| Compound | Symmetry | Method | Remark | Magnetic moment [μB per formula unit] |
|---|---|---|---|---|
| AlB₂ | P6/mmm | DFT-r2SCAN | - | 0.00 |
| Ni₂Pt₅Co | I4/mmm | HSEsol | another spin order may be lower | 6.07 |
| perovskite TcCaO₃ | - | DFT-r2SCAN | - | 0.00 |
| ErFeZn2 | P-3m1 | DFT-r2SCAN | 4f moments left out; the magnetic order is undecided | 2.59 |
| IrBaSbO₆ | P312 | GAM | other calculations of this phase find no net moment | 2.00 |
| Pd₂Nb | Immm | DFT-r2SCAN | - | 0.00 |
| NiK₂F₅ | C2/m | PBE+U | - | 0.00 |
| Cu₂NiCo | I-4m2 | DFT (LDA) | another spin order may be lower | 2.15 |
| NbW2B | Cmcm | DFT-PBEsol | - | 0.00 |
| Ca6Rh2In | Immm | DFT-r2SCAN | - | 0.00 |
| PdCoMn₂ | P4/mmm | DFT-PBE | - | 9.09 |
| Co2PtPd | P4/nmm | DFT-PBEsol | - | 4.31 |
| CeMg | Pm-3m | DFT-PBEsol | doubtful | 0.44 |
| Co₆Gd₂Ba₂B₆Br | I4/mmm | DFT-r2SCAN | the magnetic order is undecided | 0.00 |
| InHgP₂ | P-4m2 | r2SCAN+rVV10 | - | 0.00 |
| β-VTeO₄ | - | r2SCANh | - | 1.00 |
| Pt₃Ni₃V₂ | R-3m | DFT-r2SCAN | - | 0.50 |
| Ti₂NiS₄ | Fd-3m | DFT-r2SCAN | - | 0.00 |
| Ti2Ag3AuGa2 | P4mm | TM | another spin order may be lower | 1.94 |
| Ni₈Co | I4/mmm | DFT-r2SCAN | - | 7.87 |
| CuSiO₃ | Pmma | rev-vdW-DF2 | not the ground state | 1.0 |
| Co₂La₂I | P6₃/mmc | DFT-r2SCAN | the magnetic order is undecided | 2.53 |
| Mo₃TiS₂Se₄Te₂ | P3m1 | rev-vdW-DF2 | - | 0.30 |
| IrCo₂Mn₃Ge₆ | Cmmm | DFT (LDA) | another spin order may be lower | 4.72 |